Formula & Symmetry & Functional & Result \\
\hline
ReTa$_6$Tc & I4/mmm & r2SCAN & volume of the unit cell (16 atoms) 272.2 Å³; volume per atom 17.01 Å³ \\
Au$_6$Ge$_3$Sr$_2$ & P-62m & r2SCAN & volume of the unit cell (Z = 1) 239.9 Å³; volume per atom 21.81 Å³ \\
pyrochlore Sc2Si2O7 & Fd-3m & HSE06 & volume of the unit cell 796.4 Å³; number of atoms in the cell 88 \\
ClMgO$_6$Tl & P312 & MACE-MPA-0 (machine-learned potential) & volume of the unit cell (Z = 1) 106.7 Å³; volume per atom 11.85 Å³ \\
AsIn$_5$Sb$_2$SnTe & P1 & PBEsol & volume of the unit cell (Z = 1) 337.5 Å³ \\
C15 Zn$_2$Zr & Fd-3m & r2SCANh & volume of the unit cell (24 atoms) 398.6 Å³ \\
MgSc$_2$ & P6$_3$/mmc & PBEsol & volume of the unit cell 139.9 Å³; number of atoms in the cell 6 \\
BaBr$_2$ClCs & P4/mmm & MACE-MPA-0+D3(BJ) (machine-learned potential) & volume of the unit cell (5 atoms) 234.8 Å³ \\
Ni$_3$Sb$_4$Sr$_2$Zr & P-4m2 & PBEsol & volume of the unit cell (Z = 1) 218.5 Å³ \\
Ag & - & SCAN & volume of the unit cell 68.49 Å³; number of atoms in the cell 4 \\
CuInPd$_2$ & P4/mmm & LDA & volume of the unit cell (Z = 1) 58.24 Å³ \\
GeNiV & P2$_1$/m & r2SCAN & volume of the unit cell 75.28 Å³; number of formula units Z 2 \\
FeSe$_2$Zr$_6$ & P-62m & rVV10 & volume of the unit cell 179.0 Å³; number of formula units Z 1 \\
Cu$_4$MgNb & F-43m & PET-OMAD-S (machine-learned potential) & volume of the unit cell (Z = 4) 322.1 Å³ \\
FrRbK$_{2}$OI$_{2}$ & I4mm, #107 & r2SCAN+D3(BJ)-ATM & volume of the unit cell (Z = 2) 543.4 Å³ \\
AuLaSb$_2$Zn & P3m1 & vdW-DF3-opt2 & volume of the unit cell 137.5 Å³; number of formula units Z 1 \\